Cs2Gd4Cu4S9 [C2/m, monoclinic]
functional: r²SCAN
Curie–Weiss temperature: -16 K

CrRh2Pd [R-3m, rhombohedral]
functional: r²SCAN
Curie–Weiss temperature: -1270 K

V2WPd [Cmmm, orthorhombic]
functional: r²SCAN
remark: The state that began with all its spins parallel has lost its moments, and lies 7.4 meV per spin above this order in r2SCAN, which is far less than parallel spins do in the model. So its spins don't follow the model, and none of these values can be relied on
Curie–Weiss temperature: -861 K

K2MnSn3O8 [R3m, rhombohedral]
functional: r²SCAN+U
Curie–Weiss temperature: -10 K

MgNiGa4O8 [R3m, rhombohedral]
functional: r²SCAN+U
Curie–Weiss temperature: -32 K

Mo(S2O5)(SO4) [Cc, monoclinic]
functional: r²SCAN+U
Curie–Weiss temperature: -2.0 K

SrReF6 [Fm-3m]
functional: r²SCAN
Curie–Weiss temperature: -8.3 K

Sc6MgZr [P4/mmm, tetragonal]
functional: r²SCAN
Curie–Weiss temperature: 217 K

LaMgFe2O6 [P1, triclinic]
functional: r²SCAN
Curie–Weiss temperature: -317 K

CaNi2F6 [P-31m]
functional: r²SCAN+U
Curie–Weiss temperature: 11 K

VS4At [P-1]
functional: r²SCAN
Curie–Weiss temperature: -363 K